formula & space group & system & theory & remark & result \\
\hline
1L SnSe2 on a Pd (111) electrode & - & - & r²SCAN+rVV10 with HSE06 band edges & the sheet didn't stay whole; this method failed a lab check: a barrier's change between two contacts, against spectra & barrier height ΦBn 0.179 eV; barrier height ΦBp 1.26 eV \\
Ag0.5K0.5TaO3/LaIn0.5Al0.5O3 on a (001) PbHf0.75Ti0.25O3 substrate & - & - & a dielectric-dependent hybrid + SOC & this method failed a lab check: barrier for electrons & CBO (LaIn0.5Al0.5O3 relative to Ag0.5K0.5TaO3) 2.097 eV \\
BaGeOF4 & Pbcm & - & r²SCAN & - & conduction-band effective mass 0.58 m₀ \\
Ga4Ag5 & I4/mmm & - & r²SCAN & - & CIE 1976 lightness 93; CIE 1976 a* coordinate 0.00; b* coordinate in CIELAB colour space 0.00; C* (CIELAB color) 0.00 \\
RuSnCrO6 & P4_2nm & - & r²SCAN+U & - & square root of the c-axis mean-square displacement (MSD) of O at 298 K 0.062 angstrom; rms thermal displacement of O atoms normal to the c axis at 298 K 0.075 angstrom \\
α-quartz silica & - & Ga_i diffusion, q=+3 & HSE06 & this method missed its lab check & migration energy Em parallel to [0 0 1] 0.13 eV \\
Mo3InLiO8 & P3m1 & Mo-site Re (Re_Mo) & HSE06 & further charges may be stable & (0/1+) thermodynamic transition level above the valence band edge 1.34 eV; donor ionization energy (0/1+) 1.34 eV \\
SrTaO3 & Pnma & - & r²SCAN & - & cell volume per atom 13 A^3/atom \\
Hf2N & R-3m & - & r²SCAN & - & magnitude of the N quadrupole coupling constant 0.085 MHz; maximum nitrogen nuclear quadrupole resonance (NQR) frequency 0.064 MHz \\
Na2CN2 & C2/m & - & r²SCAN & - & energy above the convex hull 0.0 meV per atom; cohesive energy (E_coh) 4.45 eV atom⁻¹; theoretical density 2.24 g cm⁻³ \\
Sb3O4F & P2_1/c & - & r²SCAN & - & theoretical density 5.36 g cm⁻³; energy above the convex hull of competing phases -6 meV per atom; cohesive energy (E_coh) 4.09 eV atom⁻¹ \\
PtScSi & Pnma & - & r²SCAN & - & CIE 1976 lightness 72; CIE 1976 a* coordinate 3; b* coordinate in CIELAB colour space 1; C* (CIELAB color) 3 \\